Formula  Space group  Method  Result
TlGeIBr2  Cm  r2SCAN+rVV10  volume of the unit cell 360.1 Å³; number of atoms in the cell 10
LiBiB2O5  C2/c  r²SCAN  volume of the conventional unit cell 429.5 Å³; number of formula units Z 4
MnFeCo3Ni3  P4mm  CHGNet 0.3.0 (machine-learned potential)  unit cell volume (Z = 1) 87.36 Å³
WRh2Ni  Amm2  r²SCAN  cell volume V (Z = 4) 213.3 Å³
CaZn2Al2  I4/mmm  GGA-PBEsol  unit cell volume (10 atoms) 186.9 Å³
TiPtP  P-62m  r²SCAN  volume of the unit cell (Z = 3) 131.0 Å³
dolomite-type BaB2TiO6  R-3  r²SCAN  cell volume (hexagonal axes, 30 atoms) 361.0 Å³
tetragonal lanthanum orthovanadate  I41/amd  r²SCAN  unit cell volume 364.8 Å³; number of atoms in the cell 24
BaAg2O2  I41/amd  MACE-MPA-0 (machine-learned potential)  unit cell volume 394.7 Å³; number of atoms in the cell 20; volume per atom 19.74 Å³
Zn3Cu3S5Se  P1  SevenNet-l3i5 (machine-learned potential)  cell volume V (12 atoms) 234.1 Å³
SnSiC2  P-4m2  WC  unit cell volume 51.55 Å³; number of atoms in the cell 4; volume per atom 12.89 Å³
CsAg2Te2  P4/nmm  r²SCAN  volume of the unit cell (10 atoms) 303.7 Å³
Ag2LaSi2  P4/mmm  SCAN+rVV10  unit cell volume (5 atoms) 96.78 Å³; volume per atom 19.36 Å³
LiTlOsBr6  P-31c  r2SCAN+rVV10  cell volume (18 atoms) 538.2 Å³
TaV3Pd4  I4mm  GGA-PBEsol  cell volume 231.3 Å³; number of formula units Z 2
La4Rh3  I-43d  GGA-PBE  cell volume V (Z = 4) 732.8 Å³
Sn2SiO6  P4222  r2SCAN+rVV10  unit cell volume (Z = 4) 436.7 Å³
GeSi2O6  C2  rigid-ion Morse (force field)  unit cell volume (18 atoms) 247.4 Å³; volume per atom 13.74 Å³
MgCd6S3Se4  R3m  r²SCAN  unit cell volume (hexagonal axes, 42 atoms) 902.9 Å³
MgIn2HfO6  P-3m1  GGA-PBEsol  volume of the conventional unit cell 126.1 Å³; number of atoms in the cell 10; volume per atom 12.61 Å³
Ca2PtInGaAs3  P-6m2  r2SCAN+rVV10  cell volume 378.2 Å³; number of atoms in the cell 16
VRuP2  Pmc21  r²SCAN  unit-cell volume (Z = 2) 107.6 Å³
1T-palladium ditelluride  -  rSCAN  unit cell volume 75.62 Å³; number of atoms in the cell 3
V2PdAuS4  P-3m1  GGA-PBEsol  unit-cell volume (Z = 1) 126.4 Å³
NbMo4Si  Amm2  GGA-PBEsol  cell volume (12 atoms) 181.4 Å³
PdPtCl6  R-3  rev-vdW-DF2  cell volume (hexagonal axes, Z = 3) 510.5 Å³
low-temperature tetragonal La2NiO4  -  r2SCAN+U  unit cell volume 382.8 Å³; number of atoms in the cell 28; volume per atom 13.67 Å³
BiCu(CO3)2  P-1  r2SCAN+rVV10  unit cell volume (Z = 2) 261.2 Å³
Ba4SbTe2Cl  I4/mmm  PET-MAD-S 1.6 (machine-learned potential)  cell volume 677.9 Å³; number of formula units Z 2; volume per atom 42.37 Å³
corundum-type diindium trioxide  R-3c  GGA-PBEsol  volume of the unit cell (hexagonal axes, Z = 6) 381.3 Å³; volume per atom 12.71 Å³
CuInSiSe4  I-4  AM05  unit cell volume 353.5 Å³; number of formula units Z 2; volume per atom 25.25 Å³
Ru2B3  P63/mmc  r²SCAN  unit cell volume (10 atoms) 93.50 Å³; volume per atom 9.350 Å³